Crystal	Space group	Functional	Unit-cell volume [Å³]	Number of formula units Z	Volume per atom [Å³]
hexagonal SiTaZr	P-62m, hexagonal	r²SCAN	161.1	3	17.90